Simulation summary

We ran r²SCAN on BiHf2 (space group No. 12) and found that its 46 component of the elastic stiffness tensor in Voigt notation is -2.5 GPa. We ran r²SCAN on SnNb4C2N (space group No. 187) and found that its 11 component of the elastic stiffness tensor in Voigt notation is 376 GPa, its 12 component of the elastic stiffness tensor in Voigt notation is 130 GPa, its 13 component of the elastic stiffness tensor in Voigt notation is 139 GPa, its 33 component of the elastic stiffness tensor in Voigt notation is 362 GPa and its 44 component of the elastic stiffness tensor in Voigt notation is 83.8 GPa. We ran r²SCAN on ScYO3 (space group No. 194) and found that its 11 component of the elastic stiffness tensor in Voigt notation is 268 GPa, its 12 component of the elastic stiffness tensor in Voigt notation is 136 GPa, its 13 component of the elastic stiffness tensor in Voigt notation is 112 GPa, its 33 component of the elastic stiffness tensor in Voigt notation is 234 GPa and its 44 component of the elastic stiffness tensor in Voigt notation is 88.9 GPa. When ZnZr3 (space group No. 123) is calculated with r²SCAN, the 11 component of the elastic stiffness tensor in Voigt notation is 147 GPa, the 12 component of the elastic stiffness tensor in Voigt notation is 63.9 GPa, the 13 component of the elastic stiffness tensor in Voigt notation is 89.4 GPa, the 33 component of the elastic stiffness tensor in Voigt notation is 117 GPa, the 44 component of the elastic stiffness tensor in Voigt notation is 71.8 GPa and the 66 component of the elastic stiffness tensor in Voigt notation is 36.1 GPa. We ran r²SCAN on Ni6AgS8 (space group No. 148) and found that its 15 component of the elastic stiffness tensor in Voigt notation is 2.3 GPa. We ran r2SCAN+U on CrGaF4 (space group No. 15) and found that its 44 component of the elastic stiffness tensor in Voigt notation is 53.2 GPa, its 55 component of the elastic stiffness tensor in Voigt notation is 25.7 GPa, its 66 component of the elastic stiffness tensor in Voigt notation is 28.1 GPa, its 15 component of the elastic stiffness tensor in Voigt notation is 9.5 GPa, its 25 component of the elastic stiffness tensor in Voigt notation is -3.0 GPa and its 35 component of the elastic stiffness tensor in Voigt notation is -12.6 GPa. When MoBa2F7 (space group No. 1) is calculated with r2SCAN+U, the 44 component of the elastic stiffness tensor in Voigt notation is 11.5 GPa, the 55 component of the elastic stiffness tensor in Voigt notation is 22.9 GPa, the 66 component of the elastic stiffness tensor in Voigt notation is 22.9 GPa, the 14 component of the elastic stiffness tensor in Voigt notation is 2.7 GPa, the 15 component of the elastic stiffness tensor in Voigt notation is 0.9 GPa and the 16 component of the elastic stiffness tensor in Voigt notation is -0.2 GPa. When C18H18Cl2N2O2 (space group P-1) is calculated with r2SCAN+rVV10, the 45 component of the elastic stiffness tensor in Voigt notation is 0.5 GPa, the 46 component of the elastic stiffness tensor in Voigt notation is -0.1 GPa and the 56 component of the elastic stiffness tensor in Voigt notation is 1.4 GPa. We ran r²SCAN on LaAsS3 (space group No. 11) (remark: elastically unstable) and found that its 44 component of the elastic stiffness tensor in Voigt notation is -6.2 GPa, its 55 component of the elastic stiffness tensor in Voigt notation is 33.0 GPa, its 66 component of the elastic stiffness tensor in Voigt notation is 24.9 GPa, its 15 component of the elastic stiffness tensor in Voigt notation is 8.8 GPa, its 25 component of the elastic stiffness tensor in Voigt notation is 10.6 GPa and its 35 component of the elastic stiffness tensor in Voigt notation is 8.9 GPa. We ran r2SCAN+rVV10 on Bi5SrO9 (space group No. 1) and found that its 24 component of the elastic stiffness tensor in Voigt notation is -0.5 GPa, its 25 component of the elastic stiffness tensor in Voigt notation is -2.1 GPa, its 26 component of the elastic stiffness tensor in Voigt notation is -9.2 GPa, its 34 component of the elastic stiffness tensor in Voigt notation is 0.7 GPa, its 35 component of the elastic stiffness tensor in Voigt notation is -0.8 GPa and its 36 component of the elastic stiffness tensor in Voigt notation is -3.9 GPa. When CuTi4C2 (space group No. 63) is calculated with r²SCAN, the 11 component of the elastic stiffness tensor in Voigt notation is 344 GPa, the 12 component of the elastic stiffness tensor in Voigt notation is 137 GPa, the 13 component of the elastic stiffness tensor in Voigt notation is 95.7 GPa, the 22 component of the elastic stiffness tensor in Voigt notation is 301 GPa, the 23 component of the elastic stiffness tensor in Voigt notation is 114 GPa and the 33 component of the elastic stiffness tensor in Voigt notation is 320 GPa. We ran r2SCAN+rVV10 and r2SCAN on Al2SbAs (space group No. 115) and found that its 11 component of the elastic stiffness tensor in Voigt notation is 123 GPa, its 12 component of the elastic stiffness tensor in Voigt notation is 25.9 GPa, its 13 component of the elastic stiffness tensor in Voigt notation is 48.7 GPa, its 33 component of the elastic stiffness tensor in Voigt notation is 100 GPa, its 44 component of the elastic stiffness tensor in Voigt notation is 47.8 GPa and its 66 component of the elastic stiffness tensor in Voigt notation is 25.9 GPa. We ran r2SCAN+rVV10 on C10H12CdN10O4S2 (space group P21/c) and found that its 44 component of the elastic stiffness tensor in Voigt notation is 19.1 GPa, its 55 component of the elastic stiffness tensor in Voigt notation is 10.1 GPa, its 66 component of the elastic stiffness tensor in Voigt notation is 10.7 GPa, its 15 component of the elastic stiffness tensor in Voigt notation is -1.9 GPa, its 25 component of the elastic stiffness tensor in Voigt notation is 9.5 GPa and its 35 component of the elastic stiffness tensor in Voigt notation is 4.9 GPa. When WLaO4F (space group No. 12) is calculated with r²SCAN, the 11 component of the elastic stiffness tensor in Voigt notation is 98.9 GPa, the 12 component of the elastic stiffness tensor in Voigt notation is 29.7 GPa, the 13 component of the elastic stiffness tensor in Voigt notation is 63.6 GPa, the 22 component of the elastic stiffness tensor in Voigt notation is 136 GPa, the 23 component of the elastic stiffness tensor in Voigt notation is 25.8 GPa and the 33 component of the elastic stiffness tensor in Voigt notation is 113 GPa. We ran r2SCAN+U on Ca2VWO6 (space group P21/c) and found that its 44 component of the elastic stiffness tensor in Voigt notation is 91.1 GPa, its 55 component of the elastic stiffness tensor in Voigt notation is 76.9 GPa, its 66 component of the elastic stiffness tensor in Voigt notation is 102 GPa, its 15 component of the elastic stiffness tensor in Voigt notation is -0.7 GPa, its 25 component of the elastic stiffness tensor in Voigt notation is -7.1 GPa and its 35 component of the elastic stiffness tensor in Voigt notation is 12.1 GPa. We ran r²SCAN on GaNi3La4 (space group No. 25) and found that its 44 component of the elastic stiffness tensor in Voigt notation is 16.2 GPa, its 55 component of the elastic stiffness tensor in Voigt notation is 6.5 GPa and its 66 component of the elastic stiffness tensor in Voigt notation is 21.2 GPa. When Co2VB4 (space group No. 71) is calculated with r²SCAN, the 11 component of the elastic stiffness tensor in Voigt notation is 582 GPa, the 12 component of the elastic stiffness tensor in Voigt notation is 184 GPa, the 13 component of the elastic stiffness tensor in Voigt notation is 165 GPa, the 22 component of the elastic stiffness tensor in Voigt notation is 508 GPa, the 23 component of the elastic stiffness tensor in Voigt notation is 176 GPa and the 33 component of the elastic stiffness tensor in Voigt notation is 668 GPa. We ran r²SCAN on Ag2CaBaP2 (space group No. 164) and found that its 11 component of the elastic stiffness tensor in Voigt notation is 139 GPa, its 12 component of the elastic stiffness tensor in Voigt notation is 47.8 GPa, its 13 component of the elastic stiffness tensor in Voigt notation is 31.7 GPa, its 33 component of the elastic stiffness tensor in Voigt notation is 80.9 GPa, its 44 component of the elastic stiffness tensor in Voigt notation is 33.6 GPa and its 14 component of the elastic stiffness tensor in Voigt notation is 9.8 GPa. We ran r²SCAN on GdP5 (space group No. 11) and found that its 44 component of the elastic stiffness tensor in Voigt notation is 38.1 GPa, its 55 component of the elastic stiffness tensor in Voigt notation is 40.5 GPa, its 66 component of the elastic stiffness tensor in Voigt notation is 42.8 GPa, its 15 component of the elastic stiffness tensor in Voigt notation is -19.2 GPa, its 25 component of the elastic stiffness tensor in Voigt notation is -0.5 GPa and its 35 component of the elastic stiffness tensor in Voigt notation is -13.7 GPa. We ran r2SCAN+rVV10 on GeNTe (space group No. 12) and found that its 44 component of the elastic stiffness tensor in Voigt notation is 1.0 GPa, its 55 component of the elastic stiffness tensor in Voigt notation is 4.7 GPa, its 66 component of the elastic stiffness tensor in Voigt notation is 19.8 GPa, its 15 component of the elastic stiffness tensor in Voigt notation is -0.9 GPa, its 25 component of the elastic stiffness tensor in Voigt notation is -0.6 GPa and its 35 component of the elastic stiffness tensor in Voigt notation is -0.1 GPa. When TiHfMnO6 (space group No. 102) is calculated with r2SCAN+U, the 11 component of the elastic stiffness tensor in Voigt notation is 297 GPa, the 12 component of the elastic stiffness tensor in Voigt notation is 203 GPa, the 13 component of the elastic stiffness tensor in Voigt notation is 155 GPa, the 33 component of the elastic stiffness tensor in Voigt notation is 477 GPa, the 44 component of the elastic stiffness tensor in Voigt notation is 120 GPa and the 66 component of the elastic stiffness tensor in Voigt notation is 226 GPa. When Nb4BBi2 (space group No. 87) is calculated with r²SCAN, the 16 component of the elastic stiffness tensor in Voigt notation is 2.1 GPa. When Sc6AsS3 (space group No. 11) is calculated with r²SCAN, the 44 component of the elastic stiffness tensor in Voigt notation is 56.2 GPa, the 55 component of the elastic stiffness tensor in Voigt notation is 33.8 GPa, the 66 component of the elastic stiffness tensor in Voigt notation is 64.8 GPa, the 15 component of the elastic stiffness tensor in Voigt notation is 7.4 GPa, the 25 component of the elastic stiffness tensor in Voigt notation is 4.2 GPa and the 35 component of the elastic stiffness tensor in Voigt notation is -2.5 GPa. When SnSiSe4 (space group No. 112) is calculated with r2SCAN+rVV10 and r2SCAN, the 11 component of the elastic stiffness tensor in Voigt notation is 48.0 GPa, the 12 component of the elastic stiffness tensor in Voigt notation is 9.3 GPa, the 13 component of the elastic stiffness tensor in Voigt notation is 29.7 GPa, the 33 component of the elastic stiffness tensor in Voigt notation is 42.3 GPa, the 44 component of the elastic stiffness tensor in Voigt notation is 27.5 GPa and the 66 component of the elastic stiffness tensor in Voigt notation is 8.5 GPa.